Computed values

[DFT-r2SCAN] Fe1 Ru1 Te4 (space group No. 10): Frohlich constant for electrons = 0.320, conduction-band polaron binding energy = 10 meV, polaron effective mass m*p (electron) = 1.3 m0, Fröhlich polaron coupling constant for holes = 0.183, polaron binding energy for holes = 5.8 meV, h⁺ polaron eff. mass = 0.43 m0
[DFT-r2SCAN] phosphorus nitride imide (space group No. 19): Frohlich constant for electrons = 1.61, conduction-band polaron binding energy = 178 meV, Fröhlich polaron coupling constant for holes = 1.80, polaron binding energy for holes = 199 meV, h⁺ polaron eff. mass = 2.1 m0
[DFT-r2SCAN] pre-perovskite PbTiO3 (space group I4/m): Frohlich constant for electrons = 3.10, conduction-band polaron binding energy = 171 meV, polaron effective mass m*p (electron) = 2.4 m0, Fröhlich polaron coupling constant for holes = 3.03, polaron binding energy for holes = 168 meV, h⁺ polaron eff. mass = 2.2 m0
[DFT-r2SCAN] F5 O2 Pb2 V1 (space group No. 2): Frohlich constant for electrons = 11.9, Fröhlich polaron coupling constant for holes = 7.98, average longitudinal optical (LO) phonon energy = 38 meV
[DFT-r2SCAN] double perovskite strontium aluminum niobate: Frohlich constant for electrons = 2.93, conduction-band polaron binding energy = 235 meV, polaron effective mass m*p (electron) = 2.3 m0, Fröhlich polaron coupling constant for holes = 3.36, polaron binding energy for holes = 271 meV, h⁺ polaron eff. mass = 4.0 m0
[DFT-r2SCAN] Cr2 Ga1 O8 Rb1 (space group No. 12): Frohlich constant for electrons = 6.26, average longitudinal optical (LO) phonon energy = 46 meV
[DFT-r2SCAN] indium trifluoride (space group No. 167): Frohlich constant for electrons = 3.73, conduction-band polaron binding energy = 167 meV, polaron effective mass m*p (electron) = 1.2 m0, Fröhlich polaron coupling constant for holes = 9.65, average longitudinal optical (LO) phonon energy = 43 meV
[DFT-r2SCAN] CaHfV2O8 (space group I-4m2): Frohlich constant for electrons = 2.54, conduction-band polaron binding energy = 167 meV, polaron effective mass m*p (electron) = 1.7 m0, Fröhlich polaron coupling constant for holes = 6.27, average longitudinal optical (LO) phonon energy = 63 meV
[DFT-r2SCAN] Cr1 Li1 O4 Rb1 (space group No. 173): Frohlich constant for electrons = 11.6, average longitudinal optical (LO) phonon energy = 40 meV
[DFT-r2SCAN] In1 Nb1 O8 Te2 (space group No. 29): Frohlich constant for electrons = 4.12, conduction-band polaron binding energy = 207 meV, Fröhlich polaron coupling constant for holes = 5.60, average longitudinal optical (LO) phonon energy = 51 meV
[DFT-r2SCAN] N2 O1 Sr1 W1 (space group No. 1): Frohlich constant for electrons = 1.28, conduction-band polaron binding energy = 88 meV, polaron effective mass m*p (electron) = 0.88 m0, Fröhlich polaron coupling constant for holes = 1.59, polaron binding energy for holes = 110 meV, h⁺ polaron eff. mass = 1.5 m0
[DFT-r2SCAN] Ca1 Nb2 O4 (space group No. 57): Frohlich constant for electrons = 0.735, conduction-band polaron binding energy = 42 meV, polaron effective mass m*p (electron) = 1.2 m0, Fröhlich polaron coupling constant for holes = 0.627, polaron binding energy for holes = 36 meV, h⁺ polaron eff. mass = 0.76 m0
[r²SCAN+rVV10 and r²SCAN] anti-Ruddlesden-Popper Sr4P2O (space group I4/mmm): Frohlich constant for electrons = 1.60, conduction-band polaron binding energy = 49 meV, polaron effective mass m*p (electron) = 0.42 m0, Fröhlich polaron coupling constant for holes = 3.26, polaron binding energy for holes = 102 meV, average longitudinal optical (LO) phonon energy = 30 meV
[DFT-r2SCAN] strontium zinc oxysulfide (space group No. 36): Frohlich constant for electrons = 1.29, conduction-band polaron binding energy = 59 meV, polaron effective mass m*p (electron) = 0.37 m0, Fröhlich polaron coupling constant for holes = 2.65, polaron binding energy for holes = 124 meV, h⁺ polaron eff. mass = 2.4 m0
[r²SCAN+rVV10 and r²SCAN] Pb1 S4 Tl2 Zr1 (space group No. 15): Frohlich constant for electrons = 1.02, conduction-band polaron binding energy = 29 meV, polaron effective mass m*p (electron) = 0.40 m0, Fröhlich polaron coupling constant for holes = 1.09, polaron binding energy for holes = 32 meV, h⁺ polaron eff. mass = 0.47 m0
[DFT-r2SCAN] Ca1 H6 K1 N3 (space group No. 14): Frohlich constant for electrons = 3.50, conduction-band polaron binding energy = 142 meV, polaron effective mass m*p (electron) = 1.0 m0, Fröhlich polaron coupling constant for holes = 8.49, average longitudinal optical (LO) phonon energy = 39 meV
[r²SCAN+U] Co1 La1 O6 Se1 (space group No. 149): Frohlich constant for electrons = 3.15, conduction-band polaron binding energy = 173 meV, polaron effective mass m*p (electron) = 2.8 m0, Fröhlich polaron coupling constant for holes = 4.66, polaron binding energy for holes = 263 meV, h⁺ polaron eff. mass = 11 m0
[r²SCAN+rVV10 and r²SCAN] Pt1 S4 Sn1 (space group No. 10): Frohlich constant for electrons = 0.511, conduction-band polaron binding energy = 14 meV, polaron effective mass m*p (electron) = 0.61 m0, Fröhlich polaron coupling constant for holes = 0.861, polaron binding energy for holes = 25 meV, h⁺ polaron eff. mass = 1.2 m0
[DFT-r2SCAN] AgBS2 (space group P21): Frohlich constant for electrons = 1.75, conduction-band polaron binding energy = 46 meV, polaron effective mass m*p (electron) = 2.9 m0, Fröhlich polaron coupling constant for holes = 1.77, polaron binding energy for holes = 47 meV, h⁺ polaron eff. mass = 3.0 m0
[DFT-r2SCAN] ullmannite-type BiIrSe: Frohlich constant for electrons = 0.199, conduction-band polaron binding energy = 3.9 meV, polaron effective mass m*p (electron) = 0.38 m0, Fröhlich polaron coupling constant for holes = 0.196, polaron binding energy for holes = 3.8 meV, h⁺ polaron eff. mass = 0.40 m0
[DFT-r2SCAN] Mg1 S5 Sr2 Zr1 (space group No. 36): Frohlich constant for electrons = 2.73, conduction-band polaron binding energy = 90 meV, polaron effective mass m*p (electron) = 1.6 m0, Fröhlich polaron coupling constant for holes = 2.75, polaron binding energy for holes = 92 meV, h⁺ polaron eff. mass = 1.6 m0
[DFT-r2SCAN] IrTaO4 (space group I41md): Frohlich constant for electrons = 2.41, conduction-band polaron binding energy = 124 meV, polaron effective mass m*p (electron) = 4.2 m0, Fröhlich polaron coupling constant for holes = 1.65, polaron binding energy for holes = 84 meV, h⁺ polaron eff. mass = 1.7 m0
[r²SCAN+rVV10 and r²SCAN] Ba2 Bi2 O1 Sr2 (space group No. 139): Frohlich constant for electrons = 1.09, conduction-band polaron binding energy = 20 meV, polaron effective mass m*p (electron) = 0.23 m0, Fröhlich polaron coupling constant for holes = 1.39, polaron binding energy for holes = 25 meV, h⁺ polaron eff. mass = 0.40 m0
[r²SCAN+rVV10 and r²SCAN] Ba1 Cd1 F1 Sb1 (space group No. 129): Frohlich constant for electrons = 0.921, conduction-band polaron binding energy = 23 meV, polaron effective mass m*p (electron) = 0.24 m0, average longitudinal optical (LO) phonon energy = 24 meV
[DFT-r2SCAN] As1 Ca1 P1 Sr1 Zn1 (space group No. 36): Frohlich constant for electrons = 0.781, conduction-band polaron binding energy = 23 meV, polaron effective mass m*p (electron) = 0.41 m0, Fröhlich polaron coupling constant for holes = 0.785, polaron binding energy for holes = 23 meV, h⁺ polaron eff. mass = 0.47 m0
[r²SCAN+rVV10 and r²SCAN] GaSe (space group C2/m): Frohlich constant for electrons = 0.380, conduction-band polaron binding energy = 11 meV, polaron effective mass m*p (electron) = 0.24 m0, average longitudinal optical (LO) phonon energy = 29 meV
[r²SCAN+rVV10 and r²SCAN] Bi1 Sb1 Sr2 Zn1 (space group No. 36): Frohlich constant for electrons = 0.264, conduction-band polaron binding energy = 4.7 meV, polaron effective mass m*p (electron) = 0.10 m0, Fröhlich polaron coupling constant for holes = 0.473, polaron binding energy for holes = 8.3 meV, h⁺ polaron eff. mass = 0.29 m0
[DFT-r2SCAN] LiB6C (space group Amm2): Frohlich constant for electrons = 0.203, conduction-band polaron binding energy = 11 meV, polaron effective mass m*p (electron) = 0.32 m0, average longitudinal optical (LO) phonon energy = 52 meV
[r²SCAN+rVV10 and r²SCAN] P1 S1 Se3 Y1 (space group No. 2): Frohlich constant for electrons = 1.15, conduction-band polaron binding energy = 31 meV, polaron effective mass m*p (electron) = 0.96 m0, average longitudinal optical (LO) phonon energy = 27 meV
[r²SCAN+rVV10 and r²SCAN] Sr4SbNTe (space group Cmcm): Frohlich constant for electrons = 1.22, conduction-band polaron binding energy = 35 meV, polaron effective mass m*p (electron) = 0.39 m0, Fröhlich polaron coupling constant for holes = 1.50, polaron binding energy for holes = 43 meV, h⁺ polaron eff. mass = 0.66 m0
[r²SCAN+rVV10 and r²SCAN] ordered Ga0.5Al0.5Te (space group No. 187): Frohlich constant for electrons = 0.284, conduction-band polaron binding energy = 8.4 meV, polaron effective mass m*p (electron) = 0.42 m0, Fröhlich polaron coupling constant for holes = 0.311, polaron binding energy for holes = 9.2 meV, h⁺ polaron eff. mass = 0.34 m0
[r²SCAN+rVV10 and r²SCAN] Ba1 Ga2 Se4 (space group No. 66): Frohlich constant for electrons = 1.07, conduction-band polaron binding energy = 26 meV, polaron effective mass m*p (electron) = 0.44 m0, Fröhlich polaron coupling constant for holes = 1.84, polaron binding energy for holes = 44 meV, h⁺ polaron eff. mass = 1.2 m0